Calculated properties

Compound	Symmetry	Functional	Volume of the conventional unit cell (hexagonal axes) [Å³]	Number of formula units Z
CoZn5	R32, No. 155	N12	234.4	3